Calculated properties

[r2SCAN] Mg5Ni2Ga12 (Cmmm): Re(ε) at 633 nm = -16, imaginary relative permittivity (2nk) at 633 nm = 41